rutile tantalum dioxide (P4_2/mnm, tetragonal) was studied in PBEsol, where its unit cell volume (6 atoms) equals 70.06 Å³.
1T-platinum diselenide (P-3m1, trigonal) was studied in r²SCAN+rVV10, where its unit cell volume (3 atoms) equals 63.64 Å³.